Computed values

tetragonal LaFe₂GeP (No. 107) was studied in r2SCAN, where its unit cell volume (10 atoms) equals 173.4 Å³. Within r2SCAN, monoclinic NaLi₃Cl₂I₂ (No. 5) is found to have a unit cell volume of 450.1 Å³ and a number of formula units Z of 2. Within PBE, orthorhombic NbAg (No. 65) is found to have a unit cell volume of 71.64 Å³ and a number of atoms in the cell of 4. tetragonal Zn₄OTe₂S (No. 111) was studied in OFR2, where its unit cell volume (8 atoms) equals 167.3 Å³. Within SevenNet-l3i5 (machine-learned potential), δ-tungsten mononitride is found to have a unit cell volume of 20.79 Å³, a number of formula units Z of 1 and a volume per atom of 10.39 Å³. V6PtZn (Pm-3) was studied in MACE-MPA-0 (machine-learned potential), where its unit cell volume (8 atoms) equals 109.5 Å³ and its volume per atom equals 13.69 Å³. PtSeTe (P3m1) was studied in PBEsol, where its unit cell volume (Z = 1) equals 65.13 Å³ and its volume per atom equals 21.71 Å³. Within LAK, tetragonal MoWPt₈ (No. 83) is found to have a unit cell volume (10 atoms) of 158.2 Å³. orthorhombic ReOsB₄ (No. 25) was studied in r2SCAN, where its unit cell volume equals 54.78 Å³ and its number of formula units Z equals 1. cubic mercury(II) telluride (No. 216) was studied in Stillinger-Weber (force field), where its unit cell volume equals 269.6 Å³ and its number of formula units Z equals 4. monoclinic Am₄NiCu₃ (No. 6) was studied in r2SCAN, where its unit cell volume (8 atoms) equals 179.5 Å³. Within PBEsol, orthorhombic PbSn₂Se₃ (No. 71) is found to have a unit cell volume of 323.8 Å³ and a number of atoms in the cell of 12. tetragonal Fe₂NiZnN (No. 123) was studied in PET-OMat-S (machine-learned potential), where its unit cell volume equals 54.43 Å³, its number of atoms in the cell equals 5 and its volume per atom equals 10.89 Å³. PbCdTe2 (R-3m) was studied in PBEsol, where its unit cell volume (hexagonal axes) equals 361.1 Å³ and its number of formula units Z equals 3. Within r²SCAN+rVV10, cubic Li₂PdSn (No. 216) is found to have a unit cell volume of 251.2 Å³ and a number of formula units Z of 4. Within SevenNet-l3i5 (machine-learned potential), orthorhombic LaZn₄ (No. 63) (remark: doubtful) is found to have a unit cell volume (20 atoms) of 398.7 Å³ and a volume per atom of 19.94 Å³.